r2SCAN+U gives Cr2Nb4O13 in C2/m a unit cell volume of 498.6 Å³ and a number of atoms in the cell of 38.